Tb3CuSnS7 (space group P63), self-trapped electron / DFT-r2SCAN / trapping energy E_trap 0.28 eV / Ec − Et 0.87 eV / lattice distortion energy 0.59 eV
Mg4ZnO5 (space group C2/m), self-trapped hole / DFT-r2SCAN / trapping energy E_trap 0.56 eV / height of the level above the top of the valence band 1.63 eV / lattice distortion energy 1.07 eV / hopping barrier 0.16 eV
SrSi6N8 (space group Imm2), self-trapped electron / DFT-r2SCAN (remark: the carrier may be free) / trapping energy E_trap 0.39 eV / Ec − Et 1.19 eV / lattice distortion energy 0.80 eV
hexagonal SrCuAs (space group P6₃/mmc), self-trapped electron / DFT-r2SCAN (remark: no self-trapped carrier was found) / trapping energy E_trap 0.00 eV
orthorhombic AgNiSbS₃ (space group P2₁2₁2₁), self-trapped hole / DFT-r2SCAN (remark: no self-trapped carrier was found) / trapping energy E_trap 0.00 eV
monoclinic Ca₅SeS₄ (space group C2/m), self-trapped hole / DFT-r2SCAN (remark: no self-trapped carrier was found) / trapping energy E_trap 0.00 eV
monoclinic Cd₃Te₂Se (space group Cc), self-trapped hole / r2SCAN+rVV10 (remark: no self-trapped carrier was found) / trapping energy E_trap 0.00 eV
triclinic KNa₂P₃O₉ (space group P1̄), self-trapped hole / DFT-r2SCAN / trapping energy E_trap 1.23 eV / height of the level above the top of the valence band 2.83 eV / lattice distortion energy 1.60 eV
stannite Cu₂ZnSiTe₄, self-trapped hole / r2SCAN+rVV10 (remark: no self-trapped carrier was found) / trapping energy E_trap 0.00 eV
Hg2GeO4 (space group Fddd), self-trapped hole / r2SCAN+rVV10 / trapping energy E_trap 0.29 eV / height of the level above the top of the valence band 0.83 eV / lattice distortion energy 0.54 eV / hopping barrier 0.04 eV
orthorhombic ZnGaON (space group Pca2₁), self-trapped electron / DFT-r2SCAN (remark: no self-trapped carrier was found) / trapping energy E_trap 0.00 eV
tetragonal Ba₂ZnN₂ (space group I4/mmm), self-trapped electron / DFT-r2SCAN (remark: no self-trapped carrier was found) / trapping energy E_trap 0.00 eV
monoclinic AcBi₃S₆ (space group P2₁/m), self-trapped electron / r2SCAN+rVV10 (remark: no self-trapped carrier was found) / trapping energy E_trap 0.00 eV
Zn4SeS3 (space group P-43m), self-trapped electron / DFT-r2SCAN (remark: no self-trapped carrier was found) / trapping energy E_trap 0.00 eV
AgInTeSe (space group Cc), self-trapped electron / r2SCAN+rVV10 (remark: no self-trapped carrier was found) / trapping energy E_trap 0.00 eV
orthorhombic Y₂ZnS₄ (space group Pnma), self-trapped hole / DFT-r2SCAN (remark: no self-trapped carrier was found) / trapping energy E_trap 0.00 eV